At the r2SCAN level, NiPt4Ag in #123 shows a DOS at EF with SOC of 0.71 per eV per atom.